Computed values

lanthanum lutetium vanadium oxide LaLuV2O8 (space group I-4m2) | MACE-MPA-0 (machine-learned potential) | unit-cell volume: 345.4 Å³ | number of formula units Z: 2 | volume per atom: 14.39 Å³
lutetium scandium nitride LuSc2N3 (space group P-3m1) | r²SCAN | unit-cell volume (Z = 1): 72.06 Å³
W2Mo2Te5Se3 (space group Pm) | rVV10 | unit-cell volume: 298.5 Å³ | number of formula units Z: 1
Al5As3S3 (space group Pmm2) | r²SCAN | unit-cell volume (Z = 1): 251.6 Å³